Calculations on Y2Sb in P4/nmm with r2SCAN yield a unit cell volume (6 atoms) of 169.8 Å³.